Calculated properties

Task: estimate the r2SCAN+U result for Ti₂MnSr₃O₉ [P-3m1].
Answer: magnetic moment 0.00 μB per atom

Q: What does r²SCAN give for GaRh2O6 [P42/mnm]?
A: The magnetic moment is 0.00 μB per atom.

Task: estimate the r²SCAN result for FeMn₅ [Cmmm].
Answer: magnetic moment 0.00 μB per atom

Task: estimate the r²SCAN result for Rh2CrSn [I4/mmm].
Answer: magnetic moment 0.00 μB per atom

Task: estimate the GGA-PBEsol result for MnCr₄AgSe₈ [F-43m] (-1.6% biaxial strain in the (001) plane).
Answer: magnetic moment 1.14 μB per atom

Task: estimate the r²SCAN result for ZrTa3Re4 [Im-3m].
Answer: magnetic moment 0.00 μB per atom

Q: What does HSE give for CuPd₃Fe₂ [P4/mmm]?
A: The magnetic moment is 1.26 μB per atom.

Q: What does r²SCAN give for BiTi₃ [Cmcm]?
A: The magnetic moment is 0.00 μB per atom.

Task: estimate the r²SCAN result for HfTi3TaN5 [Imm2].
Answer: magnetic moment 0.00 μB per atom

Task: estimate the r²SCAN result for Rh₄La₈Ca [C2/m].
Answer: magnetic moment 0.00 μB per atom

Task: estimate the r2SCAN+rVV10 result for LiAgP2S6 [C2/m].
Answer: magnetic moment 0.00 μB per atom

Q: What does r²SCAN give for Zn₁₂Y [I4/mmm]?
A: The magnetic moment is 0.00 μB per atom.

Q: What does HSE give for Cs4PbSi3 [P-43n]?
A: The magnetic moment is 0.00 μB per atom.

Task: estimate the r²SCAN result for Fe₂RbS₃ [Cmcm].
Answer: magnetic moment 0.00 μB per atom

Q: What does r2SCANh give for RuSn₃In₃Si₂AsO₈ [R3]?
A: The magnetic moment is 0.00 μB per atom.

Q: What does HSE06+D3 give for GeSiSe₃ [P2₁/c]?
A: The magnetic moment is 0.00 μB per atom.

Q: What does HSE06+D3 give for Al2GeTe4 [R-3m]?
A: The magnetic moment is 0.00 μB per atom.

Task: estimate the r2SCAN+rVV10 result for TcTl₂OF₅ [Fmm2].
Answer: magnetic moment 0.22 μB per atom

Q: What does r²SCAN give for CoHf₂Sc [Pnma]?
A: The magnetic moment is 0.00 μB per atom.

Q: What does r²SCAN give for Cu₃MoTi₄ [P4/mmm]?
A: The magnetic moment is 0.00 μB per atom.

Q: What does r²SCAN give for Pt₅PdNi₆ [Immm]?
A: The magnetic moment is 0.64 μB per atom.

Task: estimate the HSE06+D3 result for GaZnBa₂PO₃ [P4/nmm].
Answer: magnetic moment 0.00 μB per atom

Q: What does r²SCAN give for Cs₃Ca₂Mo₂O₁₂As [C2/c]?
A: The magnetic moment is 0.00 μB per atom.

Task: estimate the GGA-PBEsol result for Pd₅MnSi [P4/mmm] (+2.4% biaxial strain in the (001) plane).
Answer: magnetic moment 0.58 μB per atom

Q: What does r2SCAN+rVV10 give for IrSnS₄ [C2/m]?
A: The magnetic moment is 0.05 μB per atom.

Q: What does r2SCAN+rVV10 give for K3Ge(OH)S3·H2O [P-1]?
A: The magnetic moment is 0.00 μB per atom.

Q: What does r²SCAN give for RbMnC₃N₃ [P2₁/c]?
A: The magnetic moment is 0.25 μB per atom.

Q: What does r2SCAN+U give for Co₄MgO₈ [R3m]?
A: The magnetic moment is 0.00 μB per atom.

Q: What does r²SCAN give for CuCa₂F₆ [Cmce]?
A: The magnetic moment is 0.11 μB per atom.

Q: What does r²SCAN give for V₂FeS₄ [C2/m]?
A: The magnetic moment is 0.00 μB per atom.

Task: estimate the r2SCAN+rVV10 result for PaFeBa₂S₅ [Cmc2₁].
Answer: magnetic moment 0.00 μB per atom

Task: estimate the r²SCAN result for orthorhombic IrSi.
Answer: magnetic moment 0.00 μB per atom